tetragonal ScMg₅ (P4/mmm) / r²SCAN / electrons per atom (filled shells, Sc 3d) 2.2 / band centre from the Fermi level (filled shells, Sc 3d) -0.88 eV
monoclinic In₅Ga₂Sn₄ (P2/m) / r²SCAN / electrons per atom (filled shells, In 5s) 1.4 / band centre from the Fermi level (filled shells, In 5s) -4.54 eV / electrons per atom (filled shells, In 5p) 1.7 / band centre from the Fermi level (filled shells, In 5p) -3.66 eV / electrons per atom (filled shells, Ga 4s) 1.4 / band centre from the Fermi level (filled shells, Ga 4s) -5.21 eV